Computed values

La2CrO5 (Pnma) was studied in r²SCAN+U, where its shear modulus equals 53.2 GPa, its elastic modulus (E) equals 138 GPa, its negative ratio of transverse to axial strain equals 0.30, its ρ_calc equals 5.63 g cm⁻³, its K equals 113 GPa and its universal anisotropy index A^U equals 0.28.
Within r²SCAN, intermetallic Sc2NiZn (P4/mmm) is found to have a shear modulus of 48.1 GPa, an elastic modulus (E) of 124 GPa, a negative ratio of transverse to axial strain of 0.29, a ρ_calc of 5.22 g cm⁻³, a K of 96.3 GPa and a universal anisotropy index A^U of 0.21.
Within r²SCAN, samarium iridium boride (SmIr2B2) (Fddd) is found to have a shear modulus of 53.1 GPa, an elastic modulus (E) of 147 GPa, a negative ratio of transverse to axial strain of 0.38, a ρ_calc of 12.5 g cm⁻³, a K of 207 GPa and a universal anisotropy index A^U of 2.8.
ScHfCo2 (Fm-3m) was studied in r²SCAN, where its shear modulus equals 80.5 GPa, its elastic modulus (E) equals 201 GPa, its negative ratio of transverse to axial strain equals 0.25, its ρ_calc equals 9.08 g cm⁻³, its K equals 132 GPa and its universal anisotropy index A^U equals 0.02.
Within r²SCAN, strontium rhodium aluminum silicide (Sr2Rh3Al10Si4) (I4/mmm) is found to have a shear modulus of 56 GPa and an elastic modulus (E) of 142 GPa.
Ni3Ti(PO4)4 (Pm) was studied in r²SCAN+U, where its shear modulus equals 55.3 GPa, its elastic modulus (E) equals 129 GPa, its negative ratio of transverse to axial strain equals 0.17, its ρ_calc equals 3.81 g cm⁻³, its K equals 64.9 GPa and its universal anisotropy index A^U equals 0.24.
scandium zirconium nickel silicide (ScZr2Ni4Si4) (Immm) was studied in r²SCAN, where its shear modulus equals 108 GPa, its elastic modulus (E) equals 268 GPa, its negative ratio of transverse to axial strain equals 0.23, its ρ_calc equals 6.11 g cm⁻³, its K equals 168 GPa and its universal anisotropy index A^U equals 0.06.
Within r²SCAN+U, gallium vanadium oxide (Ga2VO4) (Imma) is found to have a shear modulus of 83 GPa and an elastic modulus (E) of 219 GPa.
Within r²SCAN, SrTaO2N (Cc) is found to have a shear modulus of 106 GPa, an elastic modulus (E) of 261 GPa, a negative ratio of transverse to axial strain of 0.23, a ρ_calc of 7.96 g cm⁻³, a K of 160 GPa and a universal anisotropy index A^U of 0.20.
V12Si3As (Pmmm) was studied in r²SCAN, where its shear modulus equals 83.9 GPa, its elastic modulus (E) equals 222 GPa, its negative ratio of transverse to axial strain equals 0.32, its ρ_calc equals 6.22 g cm⁻³ and its K equals 208 GPa.
Within r²SCAN+U, copper nickel manganese oxide (Cu2NiMn3O8) (R-3m) is found to have a shear modulus of 57.8 GPa, an elastic modulus (E) of 156 GPa, a negative ratio of transverse to axial strain of 0.35, a ρ_calc of 5.58 g cm⁻³, a K of 172 GPa and a universal anisotropy index A^U of 0.48.
Si3Te2Se (P-3m1) was studied in r²SCAN+rVV10, where its shear modulus equals 46 GPa and its elastic modulus (E) equals 109 GPa.
strontium mercury oxide (SrHgO2) (R-3m) was studied in r²SCAN, where its shear modulus equals 13.8 GPa, its elastic modulus (E) equals 38.7 GPa, its negative ratio of transverse to axial strain equals 0.40, its ρ_calc equals 6.58 g cm⁻³, its K equals 56.4 GPa and its universal anisotropy index A^U equals 9.7.
LiFeCr4S8 (P-1) was studied in r²SCAN, where its shear modulus equals 46 GPa and its elastic modulus (E) equals 113 GPa.
Ti8O2N3 (R-3m) was studied in r²SCAN, where its shear modulus equals 66 GPa and its elastic modulus (E) equals 180 GPa.
Within r²SCAN+rVV10, beryllium gold oxide (BeAu2O4) (I41/amd) is found to have a shear modulus of 62 GPa and an elastic modulus (E) of 159 GPa.
Within r²SCAN, strontium indium oxide (Sr7In3O2) (Cmmm) is found to have a shear modulus of 27.4 GPa, an elastic modulus (E) of 67.0 GPa, a negative ratio of transverse to axial strain of 0.22, a ρ_calc of 4.80 g cm⁻³, a K of 40.1 GPa and a universal anisotropy index A^U of 0.39.
Within r²SCAN+rVV10, La2O2Se (P-3m1) is found to have a shear modulus of 52 GPa and an elastic modulus (E) of 133 GPa.
Sc2Cr4Si5 (Ibam) was studied in r²SCAN, where its shear modulus equals 111 GPa, its elastic modulus (E) equals 248 GPa, its negative ratio of transverse to axial strain equals 0.11, its ρ_calc equals 4.81 g cm⁻³, its K equals 106 GPa and its universal anisotropy index A^U equals 0.24.
Within r²SCAN+rVV10, La8SnBi3Te4 (R-3m) is found to have a shear modulus of 30.4 GPa, an elastic modulus (E) of 77.2 GPa, a negative ratio of transverse to axial strain of 0.27, a ρ_calc of 7.01 g cm⁻³, a K of 55.5 GPa and a universal anisotropy index A^U of 2.1.
Within r²SCAN+U, Ca2CrTaO6 (P21/m) is found to have a shear modulus of 105 GPa, an elastic modulus (E) of 264 GPa, a negative ratio of transverse to axial strain of 0.26, a ρ_calc of 5.89 g cm⁻³, a K of 181 GPa and a universal anisotropy index A^U of 0.10.
Within r²SCAN, iridium indium boride (Ir5In2B4) (Cm) is found to have a shear modulus of 61.7 GPa, an elastic modulus (E) of 169 GPa, a negative ratio of transverse to axial strain of 0.37, a ρ_calc of 13.9 g cm⁻³ and a K of 208 GPa.
Within r²SCAN+U, orthorhombic LaFeO3 (Pnma) is found to have a shear modulus of 85 GPa and an elastic modulus (E) of 219 GPa. Measurements on LaFeO3 (Pnma) find a Young's modulus of 213 GPa (ceramic).
NbTe3 (Cmcm) was studied in r²SCAN+rVV10, where its shear modulus equals 26.2 GPa, its elastic modulus (E) equals 65.3 GPa, its negative ratio of transverse to axial strain equals 0.25, its ρ_calc equals 7.37 g cm⁻³, its K equals 38.2 GPa and its universal anisotropy index A^U equals 2.6.